Calculated properties

AgAu5In2 (space group Pbam) by r²SCAN => unscreened plasma energy of free electrons 7.61 eV, plasmonic quality −ε1/ε2 at 633 nm 1.3, sunlight absorbed by an opaque piece 21 %, daylight through a 10 nm film 32 %, width of hyperbolic range 0.00 eV, mean interband ε2 from 800 to 2500 nm 23